{"formula": "trigonal Cr3TeI6Cl", "sg": "P3m1, trigonal", "xc": "HSE06", "theoretical energy band gap [eV]": 1.63}
{"formula": "monoclinic BiCrSe3", "sg": "P21/m, monoclinic", "xc": "HSE06", "theoretical energy band gap [eV]": 0.65}
{"formula": "trigonal AcGaNpO6", "sg": "P312, trigonal", "xc": "r2SCAN", "theoretical energy band gap [eV]": 2.03}
{"formula": "monoclinic RbHfSe3", "sg": "C2/m, monoclinic", "xc": "HSE06", "theoretical energy band gap [eV]": 0.78}
{"formula": "monoclinic Ca2Si3O8", "sg": "C2/m, monoclinic", "case": "on the lattice of Ca2Ge3O8", "xc": "HSE06", "theoretical energy band gap [eV]": 5.57}
{"formula": "monoclinic ZrZnGa", "sg": "C2/m, monoclinic", "xc": "r2SCAN", "theoretical energy band gap [eV]": 0.00}
{"formula": "tetragonal Cs4Cd4P2BiSb", "sg": "P4mm, tetragonal", "case": "2 + 2 superlattice", "xc": "r2SCAN", "remark": "doubtful: the gap is so narrow that the bands may be crossed or inverted", "theoretical energy band gap [eV]": 0.03}
{"formula": "Ba2TlTaO6", "sg": "Fm-3m", "xc": "HSE06", "theoretical energy band gap [eV]": 3.95}
{"formula": "RbDyGeBr6", "sg": "P312", "xc": "HSE06", "remark": "4f levels left out", "theoretical energy band gap [eV]": 4.35}
{"formula": "monoclinic Nb2NiSi2", "sg": "C2/m, monoclinic", "xc": "HSE06", "theoretical energy band gap [eV]": 0.00}
{"formula": "hexagonal LuIr", "sg": "P63/mmc, hexagonal", "xc": "LDA", "theoretical energy band gap [eV]": 0.00}
{"formula": "LiBa2CuP2", "sg": "P-6m2", "xc": "PBEsol", "theoretical energy band gap [eV]": 0.27}
{"formula": "monoclinic Ca2AlMoO5", "sg": "Cc, monoclinic", "xc": "HSE06", "theoretical energy band gap [eV]": 2.22}
{"formula": "Ag4Zn5", "case": "(100) slab, about 8 Å thick ({110} on the underlying cubic axes), with Au for the outermost Ag", "xc": "HSE06", "theoretical energy band gap [eV]": 0.00}
{"formula": "monoclinic Mn5B2", "sg": "C2/c, monoclinic", "case": "+3% uniaxial strain along [010], other dimensions held", "xc": "HSE06", "theoretical energy band gap [eV]": 0.00}
{"formula": "rhombohedral Pd3Au2Sn2", "sg": "R-3m, rhombohedral", "xc": "HSE06", "theoretical energy band gap [eV]": 0.00}